Simulation summary

SCAN+rVV10 run on Co2 Mg1 in Fd-3m, No. 227 finished: cell volume V (24 atoms) = 308.5 Å³, volume per atom = 12.85 Å³
DFT (PBE) run on O1 Sb2 Si2 in I4/mmm, No. 139 finished: unit cell volume = 273.4 Å³, number of formula units Z = 2
r2SCAN meta-GGA run on Cu1 Sb3 Ta2 in P-4m2, No. 115 finished: cell volume = 118.1 Å³, number of formula units Z = 1
DFT (PBE) run on Cu3 Hf1 Sb2 in P4mm, No. 99 finished: cell volume = 111.1 Å³, number of formula units Z = 1
DFT (PBEsol) run on Bi1 S3 Sb1 in Immm, No. 71 finished: volume of the conventional unit cell (20 atoms) = 475.7 Å³, volume per atom = 23.79 Å³
PET-OMAD-S (machine-learned potential) run on C1 Hf2 N2 Nb1 in I4/mmm, No. 139 finished: conventional cell volume (Z = 2) = 135.8 Å³
PBE+SOC run on PbZnS2 in R-3m finished: unit cell volume (hexagonal axes, Z = 3) = 260.0 Å³
PET-OMAD-S (machine-learned potential) run on Al1 P1 S1 Se3 in P1, No. 1 finished: unit cell volume (Z = 1) = 147.1 Å³, volume per atom = 24.52 Å³
r2SCAN+rVV10 run on As2 Na2 O1 Sc2 in I4/mmm, No. 139 finished: volume of the conventional unit cell = 276.3 Å³, number of atoms in the cell = 14, volume per atom = 19.73 Å³
r2SCAN meta-GGA run on Al5BP6 in Cm finished: unit-cell volume = 453.2 Å³, number of atoms in the cell = 24, volume per atom = 18.88 Å³
r2SCAN meta-GGA run on rhenium in R-3c, No. 167 finished: unit cell volume (hexagonal axes) = 362.2 Å³, number of atoms in the cell = 24, volume per atom = 15.09 Å³
PET-MAD-S 1.6 (machine-learned potential) run on NaCl-type lithium hydride finished: unit cell volume (8 atoms) = 64.07 Å³, volume per atom = 8.008 Å³
r2SCAN+D3(BJ)-ATM+SOC run on As1 In3 N1 P1 in Imm2, No. 44 finished: volume of the conventional unit cell (12 atoms) = 269.2 Å³
r2SCAN+rVV10 run on As2 Ba1 Mg1 Sr1 in Cmc21, No. 36 finished: conventional cell volume (Z = 4) = 602.2 Å³
r2SCAN meta-GGA run on InNbO4 in P21212 finished: cell volume V (12 atoms) = 145.8 Å³
MS1 run on CsTcF6 in Fm-3m finished: unit-cell volume = 934.9 Å³, number of formula units Z = 4
DFT (PBEsol) run on Al1 Cu1 Hg2 S3 Te1 in P1, No. 1 finished: cell volume (Z = 1) = 187.1 Å³
r2SCAN+U run on Ba2 Co1 O4 in P21/c, No. 14 finished: unit cell volume (28 atoms) = 475.2 Å³
r2SCAN+rVV10 run on As2 Mn5 Se2 in P3m1, No. 156 finished: cell volume = 201.2 Å³, number of atoms in the cell = 9
DFT (PBEsol) run on Nb1 Ru2 in P63/mmc, No. 194 finished: cell volume V = 181.0 Å³, number of formula units Z = 4
DFT (PBEsol) run on As8 Mg1 Si4 Zn3 in P1, No. 1 finished: cell volume = 349.0 Å³, number of atoms in the cell = 16
r2SCAN meta-GGA run on LaScO3 in P3m1 finished: unit cell volume (Z = 1) = 69.56 Å³
HISS run on Ge2 La2 Nb1 Ti1 in P-4m2, No. 115 finished: conventional cell volume (6 atoms) = 144.3 Å³, volume per atom = 24.06 Å³
r2SCAN meta-GGA run on Na1 Np1 O6 Ti1 in P-31c, No. 163 finished: volume of the unit cell (Z = 2) = 245.3 Å³, volume per atom = 13.63 Å³
DFT-LDA run on silver finished: conventional cell volume = 64.44 Å³, number of atoms in the cell = 4, volume per atom = 16.11 Å³
DFT (PBEsol) run on NiPtF6 in R-3 finished: unit cell volume (hexagonal axes) = 286.0 Å³, number of formula units Z = 3
DFT (PBEsol) run on Ca1 Ge1 O4 Pb1 in Fdd2, No. 43 finished: unit-cell volume = 830.1 Å³, number of formula units Z = 8, volume per atom = 14.82 Å³
r2SCAN meta-GGA run on O4 Pa1 Y1 in I41/amd, No. 141 finished: unit-cell volume = 308.6 Å³, number of formula units Z = 4
r2SCAN meta-GGA run on Ca1 Ge3 V1 in P63/mmc, No. 194 finished: unit cell volume = 186.2 Å³, number of formula units Z = 2
PET-MAD-S 1.6 (machine-learned potential) run on Ca1 I1 P1 Zn1 in R3m, No. 160 finished: cell volume (hexagonal axes, Z = 3) = 319.3 Å³
DFT (PBE) run on Ge6 Pb1 Si5 in Cm, No. 8 finished: conventional cell volume (Z = 2) = 562.7 Å³
r2SCAN+U run on Ba6Nd2YMo3O18 in C2/m finished: unit cell volume = 924.0 Å³, number of atoms in the cell = 60